DFT results

When LiBr (Fm-3m) is measured, the zone-centre TO phonon is 170.9 cm⁻¹ (300 K). SCAN predicts that rocksalt lithium bromide [Fm-3m, no. 225] has a TO phonon at Γ of 149 cm⁻¹.
r2SCAN predicts that NiRh14Al [P4/mmm, no. 123] has a mean Bader charge (Ni) of 0.26 e, a mean Bader charge (Rh) of -0.17 e and a mean Bader charge (Al) of 2.05 e.
r2SCAN+rVV10 gives AgPd2F11 [Ibam, no. 72] a field gradient Vzz (Ag) of -15.2 ×10²¹ V/m² and a field gradient's asymmetry (Ag) of 0.50.
r2SCAN + SOC gives Mn3Pt4Cu [Pmmm] a spin magnetisation of 0.46 T.